First-principles data

| compound | symmetry | theory | magnetization M [Bohr magnetons per atom] |
|---|---|---|---|
| Nb$_3$FeRu$_2$ | Cmmm | r2SCAN meta-GGA | 0.00 |
| La$_{10}$Sn$_4$O$_3$ | I4/mmm | r2SCAN meta-GGA | 0.00 |
| W$_2$CrB$_2$ | P4/mbm | r2SCAN meta-GGA | 0.00 |
| PdIn | Pm-3m | r2SCAN meta-GGA | 0.00 |